Crystal & Space group & Case & Method & Average isomer shift relative to Ru metal [mm/s] \\
\hline
VMn$_{2}$Ru$_{3}$ & P4/mmm & ruthenium-99 Mössbauer spectra & r2SCAN & -0.06 \\